Compound & Symmetry & Functional & Result \\
\hline
Sr3SnN & P-1 & r2SCAN+rVV10 & field gradient Vzz (Sn) 15.8 ×10²¹ V/m²; field gradient's asymmetry (Sn) 0.80; field gradient Vzz (N) 2.26 ×10²¹ V/m²; field gradient's asymmetry (N) 0.61; quadrupole coupling size (N) 1.12 MHz; highest NQR line (N) 1.01 MHz \\
C$_{16}$H$_{12}$FIO$_{3}$S & P-1 & r2SCAN+rVV10 & field gradient Vzz (S) 1.27 ×10²¹ V/m²; field gradient's asymmetry (S) 0.29; quadrupole coupling size (S) 2.14 MHz; highest NQR line (S) 1.08 MHz; field gradient Vzz (I) 106 ×10²¹ V/m²; field gradient's asymmetry (I) 0.03 \\
AuSb2Te & R-3m & r2SCAN+rVV10 & field gradient Vzz (Sb) 8.29 ×10²¹ V/m²; field gradient's asymmetry (Sb) 0.00; quadrupole coupling size (Sb) 109 MHz; highest NQR line (Sb) 32.7 MHz; field gradient Vzz (Te) 5.68 ×10²¹ V/m²; field gradient's asymmetry (Te) 0.00 \\
Ba$_{7}$SnB$_{6}$O$_{18}$ & R-3 & r2SCAN & field gradient Vzz (Sn) 1.91 ×10²¹ V/m²; field gradient's asymmetry (Sn) 0.00; field gradient Vzz (B) 2.57 ×10²¹ V/m²; field gradient's asymmetry (B) 0.38; quadrupole coupling size (B) 2.52 MHz; highest NQR line (B) 1.29 MHz \\
Ti2FeCo3 & P-3m1 & r2SCAN & field gradient Vzz (Ti) 0.76 ×10²¹ V/m²; field gradient's asymmetry (Ti) 0.00; quadrupole coupling size (Ti) 4.52 MHz; highest NQR line (Ti) 0.969 MHz; field gradient Vzz (Fe) -0.77 ×10²¹ V/m²; field gradient's asymmetry (Fe) 0.00 \\
Sn$_{2}$AuRh$_{2}$ & P4/mbm & r2SCAN & field gradient Vzz (Rh) 2.80 ×10²¹ V/m²; field gradient Vzz (Sn) -16.8 ×10²¹ V/m²; field gradient's asymmetry (Sn) 0.58 \\
IrAgSr$_{2}$O$_{6}$ & P-1 & r2SCAN & field gradient Vzz (Ag) -5.55 ×10²¹ V/m² \\
PtNiCo & I4mm & r2SCAN & field gradient Vzz (Co) -4.21 ×10²¹ V/m²; field gradient's asymmetry (Co) 0.00; quadrupole coupling size (Co) 42.7 MHz; highest NQR line (Co) 9.15 MHz; field gradient Vzz (Ni) -2.98 ×10²¹ V/m²; field gradient's asymmetry (Ni) 0.00 \\
RaAsH & R3m & r2SCAN+rVV10 & field gradient Vzz (H) 1.32 ×10²¹ V/m²; field gradient's asymmetry (H) 0.00; quadrupole coupling size (H) 0.091 MHz; highest NQR line (H) 0.068 MHz \\
PbRb$_{6}$Cl$_{8}$ & R-3 & r2SCAN+rVV10 & field gradient Vzz (Rb) 1.71 ×10²¹ V/m²; field gradient's asymmetry (Rb) 0.94; quadrupole coupling size (Rb) 5.53 MHz; highest NQR line (Rb) 3.15 MHz; field gradient Vzz (Pb) 1.88 ×10²¹ V/m²; field gradient's asymmetry (Pb) 0.00 \\
PtRb$_{3}$O$_{2}$ & Pnnm & r2SCAN+rVV10 & field gradient Vzz (O) -8.70 ×10²¹ V/m²; field gradient's asymmetry (O) 0.06; quadrupole coupling size (O) 5.38 MHz; highest NQR line (O) 1.61 MHz \\
SrZrNi2As2 & P63/mmc & r2SCAN & field gradient Vzz (Sr) -3.22 ×10²¹ V/m²; field gradient's asymmetry (Sr) 0.00; quadrupole coupling size (Sr) 23.7 MHz; highest NQR line (Sr) 3.96 MHz; field gradient Vzz (Zr) 0.76 ×10²¹ V/m²; field gradient's asymmetry (Zr) 0.00 \\
ZrCrAgS$_{4}$ & Cm & r2SCAN & field gradient Vzz (Zr) -1.41 ×10²¹ V/m²; field gradient's asymmetry (Zr) 0.68; quadrupole coupling size (Zr) 5.98 MHz; highest NQR line (Zr) 1.67 MHz \\
α′H-Ca$_{2}$SiO$_{4}$ & - & r2SCAN & field gradient Vzz (Si) 0.76 ×10²¹ V/m²; field gradient's asymmetry (Si) 0.79 \\
ThSrLi$_{2}$Se$_{4}$ & P2/m & r2SCAN+rVV10 & field gradient Vzz (Sr) 2.32 ×10²¹ V/m²; field gradient's asymmetry (Sr) 0.35; quadrupole coupling size (Sr) 17.1 MHz; highest NQR line (Sr) 2.82 MHz; field gradient Vzz (Th) -15.3 ×10²¹ V/m²; field gradient's asymmetry (Th) 0.73 \\
Ag5ScF8 & C2 & r2SCAN & field gradient Vzz (Sc) -1.14 ×10²¹ V/m²; field gradient's asymmetry (Sc) 0.49; quadrupole coupling size (Sc) 6.04 MHz; highest NQR line (Sc) 1.26 MHz \\
AlNi$_{3}$Ti$_{2}$ & Cmmm & r2SCAN & field gradient Vzz (Ti) 0.91 ×10²¹ V/m²; field gradient's asymmetry (Ti) 0.35; quadrupole coupling size (Ti) 5.43 MHz; highest NQR line (Ti) 1.15 MHz; field gradient Vzz (Al) 2.03 ×10²¹ V/m²; field gradient's asymmetry (Al) 0.58 \\
Cu2Au3Al & Cmmm & r2SCAN & field gradient Vzz (Al) -0.19 ×10²¹ V/m²; field gradient's asymmetry (Al) 0.74; quadrupole coupling size (Al) 0.666 MHz; highest NQR line (Al) 0.184 MHz \\
AlTc$_{4}$Ti & Cmmm & r2SCAN & field gradient Vzz (Ti) -1.25 ×10²¹ V/m²; field gradient's asymmetry (Ti) 0.30; quadrupole coupling size (Ti) 7.48 MHz; highest NQR line (Ti) 1.59 MHz; field gradient Vzz (Al) 0.55 ×10²¹ V/m²; field gradient's asymmetry (Al) 0.12 \\
Al$_{3}$CuCa & I4mm & r2SCAN & field gradient Vzz (Ca) 1.55 ×10²¹ V/m²; field gradient's asymmetry (Ca) 0.00; quadrupole coupling size (Ca) 1.53 MHz; highest NQR line (Ca) 0.327 MHz; field gradient Vzz (Cu) -1.10 ×10²¹ V/m²; field gradient's asymmetry (Cu) 0.00 \\
Ag$_{2}$Te$_{2}$O$_{5}$ & Ima2 & r2SCAN+rVV10 & field gradient Vzz (Ag) -13.6 ×10²¹ V/m²; field gradient's asymmetry (Ag) 0.26 \\
Sr$_{3}$Se$_{2}$S & Immm & r2SCAN+rVV10 & field gradient Vzz (Se) 0.57 ×10²¹ V/m²; field gradient's asymmetry (Se) 0.12; field gradient Vzz (S) -0.52 ×10²¹ V/m²; field gradient's asymmetry (S) 0.58; quadrupole coupling size (S) 0.867 MHz; highest NQR line (S) 0.458 MHz \\
MnYNa$_{2}$Se$_{4}$ & P2/m & r2SCAN & field gradient Vzz (Y) -1.97 ×10²¹ V/m²; field gradient's asymmetry (Y) 0.32; field gradient Vzz (Mn) 0.70 ×10²¹ V/m²; field gradient's asymmetry (Mn) 0.93; quadrupole coupling size (Mn) 5.61 MHz; highest NQR line (Mn) 1.50 MHz \\
Ca2Ni2Zn & C2/c & r2SCAN & field gradient Vzz (Ca) 3.17 ×10²¹ V/m²; field gradient's asymmetry (Ca) 0.59; quadrupole coupling size (Ca) 3.13 MHz; highest NQR line (Ca) 0.646 MHz; field gradient Vzz (Ni) -3.31 ×10²¹ V/m²; field gradient's asymmetry (Ni) 0.59 \\
In$_{2}$Pt$_{2}$Ba & I4/mmm & r2SCAN & field gradient Vzz (Ba) 9.81 ×10²¹ V/m²; field gradient's asymmetry (Ba) 0.00; quadrupole coupling size (Ba) 56.0 MHz; highest NQR line (Ba) 28.0 MHz \\
SnInCl$_{3}$ & R-3 & r2SCAN+rVV10 & field gradient Vzz (Cl) 8.98 ×10²¹ V/m²; field gradient's asymmetry (Cl) 0.35; quadrupole coupling size (Cl) 17.7 MHz; highest NQR line (Cl) 9.05 MHz \\
La2NiAu3Ge4 & P-4m2 & r2SCAN & field gradient Vzz (La) 4.43 ×10²¹ V/m²; field gradient's asymmetry (La) 0.17; quadrupole coupling size (La) 22.0 MHz; highest NQR line (La) 4.71 MHz; field gradient Vzz (Ni) -0.60 ×10²¹ V/m²; field gradient's asymmetry (Ni) 0.00 \\
PuLi$_{2}$Rb$_{2}$O$_{4}$ & C2/m & r2SCAN+U & field gradient Vzz (Rb) -4.44 ×10²¹ V/m²; field gradient's asymmetry (Rb) 0.44; quadrupole coupling size (Rb) 14.3 MHz; highest NQR line (Rb) 7.39 MHz; field gradient Vzz (Li) 0.129 ×10²¹ V/m²; field gradient's asymmetry (Li) 0.15 \\
ZnCuPt$_{2}$Hf$_{2}$ & Ibam & r2SCAN & field gradient Vzz (Cu) -2.06 ×10²¹ V/m²; field gradient's asymmetry (Cu) 0.56 \\
NiBaP & Cmce & r2SCAN & field gradient Vzz (Ba) -4.30 ×10²¹ V/m²; field gradient's asymmetry (Ba) 0.77; quadrupole coupling size (Ba) 24.5 MHz; highest NQR line (Ba) 13.4 MHz; field gradient Vzz (Ni) -3.61 ×10²¹ V/m²; field gradient's asymmetry (Ni) 0.26 \\
ZnBiNaCl$_{6}$ & P-31c & r2SCAN+rVV10 & field gradient Vzz (Cl) -9.82 ×10²¹ V/m²; field gradient's asymmetry (Cl) 0.37; quadrupole coupling size (Cl) 19.4 MHz; highest NQR line (Cl) 9.92 MHz \\
Ag$_{5}$PSe$_{4}$Cl$_{2}$ & Amm2 & r2SCAN & field gradient Vzz (P) -0.46 ×10²¹ V/m²; field gradient's asymmetry (P) 0.93; field gradient Vzz (Cl) -6.33 ×10²¹ V/m²; field gradient's asymmetry (Cl) 0.12; quadrupole coupling size (Cl) 12.5 MHz; highest NQR line (Cl) 6.27 MHz \\